We ran HSE06 (on a learned potential's structures, which DFT didn't relax again where its forces were small, with any size correction from that potential's own relaxations, and in HSE06's lattice) on AlGaN2 (space group P3m1) (ion: Cu, by: interstitial, directions: 3) and found that its HSE06 3D percolation barrier for interstitial Cu migration is 1.3 eV.